First-principles data

Formula  Space group  Theory  Result
Ca3CrN3  Cmcm  r²SCAN  volume of the unit cell (28 atoms) 431.5 Å³; volume per atom 15.41 Å³
MgAsSe₂Br  C2/m, #12  r²SCAN  volume of the unit cell 507.9 Å³; number of atoms in the cell 20; volume per atom 25.40 Å³